DFT results

NiPdIn<sub>2</sub> [Pmm2, no. 25] by PBEsol => density of states within about 0.4 eV of the Fermi level 0.416 states/eV per atom
V(PO<sub>4</sub>)F [P-1, no. 2] by r2SCAN+U => electrons per atom (filled shells, V 3d) 2.8, band centre from the valence band top (filled shells, V 3d) -3.69 eV, electrons per atom (filled shells, P 3p) 1.0, band centre from the valence band top (filled shells, P 3p) -6.20 eV, electrons per atom (filled shells, O 2p) 5.0, band centre from the valence band top (filled shells, O 2p) -3.92 eV